Calculated properties

HgBeCl4 (P4_2/m) / r2SCAN+rVV10 / total magnetic moment per formula unit: 0.00 μB
Sc3P (Pnma) / r2SCAN / total magnetic moment per formula unit: 0.00 μB
CsBeCrF6 (P2_1/m) / r2SCAN / total magnetic moment per formula unit: 0.00 μB
Dy2Hg2Sn (P4/mbm) / PBEsol (remark: 4f moments left out) / total magnetic moment per formula unit: 0.00 μB
V4N5 (I4/m) / r2SCAN / total magnetic moment per formula unit: 0.00 μB
Cs12TiPb5Sn3S4 (P1) / r2SCAN+rVV10 / total magnetic moment per formula unit: 0.00 μB
Hf3TiO6 (Cmm2) / r2SCAN / total magnetic moment per formula unit: 0.00 μB
Ni7Pt4Te (P4/mmm) / r2SCAN / total magnetic moment per formula unit: 4.90 μB
rubidium tetrafluoroaurate(III) (RbAuF4) (I4/mcm) / r2SCAN / total magnetic moment per formula unit: 0.00 μB
KLaPtO4 (P-42_1m) / r2SCAN / total magnetic moment per formula unit: 0.00 μB
NaPVO4 (C2/c) / r2SCAN / total magnetic moment per formula unit: 0.00 μB
Rh(HF2)F2 (P2_1/c) / r2SCAN / total magnetic moment per formula unit: 0.00 μB
Ca2NbN3 (Cmc2_1) / r2SCAN+rVV10 / total magnetic moment per formula unit: 0.00 μB
KCe3S6 (P2_1/m) / r2SCAN+rVV10 / total magnetic moment per formula unit: 0.03 μB
YTiN2 (R-3m) / r2SCAN / total magnetic moment per formula unit: 0.00 μB
GdPb3 (Pm-3m) / r2SCAN / total magnetic moment per formula unit: 0.00 μB
Ir4Mn (C2/m) / WC / total magnetic moment per formula unit: 0.00 μB
ZrTiN2 (P4/mmm) / r2SCAN / total magnetic moment per formula unit: 0.00 μB
L12 Pd3Fe / LDA (VWN) / total magnetic moment per formula unit: 4.30 μB
HfMnIr2 (Fm-3m) / OFR2 / total magnetic moment per formula unit: 4.91 μB
Sc2CO (R-3m) / r2SCAN / total magnetic moment per formula unit: 0.00 μB
iron diantimonide (FeSb2) (Pnnm) / r2SCAN / total magnetic moment per formula unit: 0.00 μB
SrGdPt8B2 (P6/mmm) / r2SCAN / total magnetic moment per formula unit: 7.04 μB
Sc2CoIn (Cmmm) / HSE06 (remark: doubtful: it relaxed to a cell whose proportions differ from the given one's by over 8%; another spin order may be lower) / total magnetic moment per formula unit: 1.27 μB
PtPbBi (P2_13) / r2SCAN / total magnetic moment per formula unit: 0.00 μB
V4Cr3Ru2 (P-3m1) / r2SCAN / total magnetic moment per formula unit: 0.00 μB
BaAlH2 (R-3m) / r2SCAN / total magnetic moment per formula unit: 0.00 μB
RbMg8Se8Br (Pm) / r2SCANh / total magnetic moment per formula unit: 0.00 μB
HfZrAu4 (P4/mmm) / r2SCAN / total magnetic moment per formula unit: 0.19 μB
MgNiGa4 (I4/mcm) / PBE / total magnetic moment per formula unit: 0.00 μB
CaNiSnN2 (P2_1/m) / r2SCAN (remark: the magnetic order is undecided) / total magnetic moment per formula unit: 0.64 μB
Ba5Y8Mn4O21 (I4/m) / r2SCAN+U / total magnetic moment per formula unit: 0.00 μB